Simulation summary

formula & space group & case & functional & remark & result \\
\hline
Ce2LaCs3Te6 & C2/m & - & r2SCAN+rVV10 shifted to the HSE06 gap & - & refractive index at long wavelengths 2.23; electronic permittivity 4.97; refractive index at 589 nm 2.35; birefringence at long wavelengths 0.091; birefringence at 589 nm 0.123; onset of direct absorption at 1 per μm 3.56 eV \\
IrAcF7 & P2_1 & - & HSE06 hybrid DFT & - & sizes of the largest moments within atomic spheres (Ir) 0.53 μB \\
Al2AgO3Cl & Cm & - & r2SCAN meta-GGA & - & lowest optical phonon at the zone centre (negative if imaginary) 32.52 cm⁻¹ \\
Rh2CaGeSi & I4mm & - & r2SCAN meta-GGA & - & mean Bader basin volume (Ca) 13.1 Å³; mean Bader basin volume (Rh) 19.9 Å³; mean Bader basin volume (Ge) 18.5 Å³; mean Bader basin volume (Si) 14.7 Å³ \\
P4/mmm TiAlN2(001) [rock salt (100)] on P21/c As2S3(010) & - & - & r2SCAN+rVV10 & this method failed a lab check: work of separation & work of separation 1.56 J/m² \\
BaSi6N8 & Imm2 & electrons & HSE06 + spin-orbit coupling & - & highest power factor over relaxation time (300 K) 7.8 ×10¹⁰ W/(m K² s); highest power factor over relaxation time (600 K) 17 ×10¹⁰ W/(m K² s); highest power factor over relaxation time (900 K) 24 ×10¹⁰ W/(m K² s) \\
amorphous Mn39Co34B27 & - & - & r2SCAN meta-GGA & a learned potential made the glass & density 7.038 g/cm³; mean coordination 11.865; mean bond length 2.451 Å; formation energy -0.058 eV/atom \\
MgY2Ge2 & P4/mbm & - & r2SCAN meta-GGA & - & volume 22.4 Å³ per atom \\
AlZnCsF6 & Imma & - & r2SCAN shifted to the HSE06 gap & - & onset of direct absorption at 1 per μm 9.03 eV; calculated onset above band gap 1.47 eV; onset of direct absorption at 10 per μm 9.56 eV; direct absorption at 589 nm 0.00 per μm; efficiency of an ideal solar cell 0.5 μm thick by direct absorption 0.0 % \\
PtSrBaO3 & C2/m & - & r2SCAN meta-GGA & without LO-TO splitting & top optical phonon 596 cm⁻¹ \\
Ba3OS2 & P-3m1 & +2.4% uniaxial strain along [1-100] & B1WC & - & calculated band gap 3.00 eV \\
C14H18Cl2N2O2 & P-1 & - & r2SCAN+rVV10 & - & electrons per atom (filled shells, N 2p) 3.7; band centre from the valence band top (filled shells, N 2p) -6.01 eV; electrons per atom (filled shells, Cl 3p) 5.2; band centre from the valence band top (filled shells, Cl 3p) -2.80 eV \\
GaCdPS & R3m & - & r2SCAN meta-GGA & - & strongest infrared line 340 cm-1; strongest infrared line's intensity 499 km/mol; total infrared intensity 1344 km/mol; highest polar longitudinal frequency 371 cm-1 \\
Ga2CuCoLa & P4/nmm & - & r2SCAN meta-GGA & - & mean Bader charge (La) 1.51 e; mean Bader charge (Co) -0.54 e; mean Bader charge (Cu) -0.44 e; mean Bader charge (Ga) -0.26 e \\
junction between HgMgS (12.5% Hg) and GeSn (3.125% Sn), (110) orientation, at the in-plane lattice constant of Ge & - & - & HSE06 + spin-orbit coupling & this method failed a lab check: barrier for electrons & electron barrier from the first layer into the second -0.132 eV \\
W3Se4S2 & P-6m2 & fluorine-on-sulfur substitution (F_S) & r2SCAN+rVV10 with HSE06 band edges & The perfect crystal gains by a distortion that a defect or a carrier set off in another calculation, so it is probably unstable at 0 K, and these numbers are for the undistorted form & zero phonon line (electron capture at charge +1) 0.72 eV; relaxation energy (electron capture at charge +1) 0.45 eV; mean phonon energy (electron capture at charge +1) 14 meV; lower bound on the Huang Rhys factor (electron capture at charge +1) 33.1; classical barrier to nonradiative capture (electron capture at charge +1) 0.04 eV \\
MgAg2SiSe3S & Cm & sulfur vacancy defect (Vac_S) & HSE06 hybrid DFT & - & transition level above valence band (+2/0) 0.49 eV; transition level below conduction band (+2/0) 1.41 eV; transition level above valence band (0/-1) 1.62 eV; transition level below conduction band (0/-1) 0.28 eV \\
NiSbAsO6 & P-31c & - & r2SCAN+U & - & mean spins with what they induce (Ni) 2 μB \\
columbite-type SnO2 & - & sulfur-on-oxygen substitution (S_O), in the growth that favours it most & r2SCAN with HSE06 band edges & further charges may be stable & formation energy with Fermi level at valence band top (charge +4) -4.11 eV; formation energy with Fermi level at valence band top (charge +3) -2.15 eV; formation energy with Fermi level at valence band top (charge +2) -1.63 eV; formation energy with Fermi level at valence band top (charge +1) 0.46 eV; formation energy with Fermi level at valence band top (charge 0) 2.25 eV \\
V11Ni & Immm & - & r2SCAN meta-GGA & - & density of states within about 0.4 eV of the Fermi level 1.181 states/eV per atom; shear modulus (Hill average) 47.07 GPa; Young's modulus (Hill average) 130.8 GPa; Poisson's ratio (Hill average) 0.390; longitudinal speed of sound in a polycrystal 6.276 km/s; transverse speed of sound in a polycrystal 2.667 km/s \\
La5C2Br9 & Pnma & - & r2SCAN+rVV10 shifted to the HSE06 gap & - & calculated onset above band gap 0.09 eV; onset of direct absorption at 10 per μm 2.69 eV; direct absorption at 589 nm 0.00 per μm; efficiency of an ideal solar cell 0.5 μm thick by direct absorption 11.0 % \\
SrWO4 & P4/nbm & interstitial Sr, in the growth that favours it most & r2SCAN with HSE06 band edges & further charges may be stable & formation energy with Fermi level in mid gap 1.27 eV \\
La2CuSe4O12 & P2_1/c & - & r2SCAN+U & - & energy above hull 0.0 meV/atom; density 4.70 g/cm³ \\
Ni6VTi & P-6m2 & - & r2SCAN meta-GGA & - & magnetisation 0.12 T; spin polarisation at Fermi level 22 % \\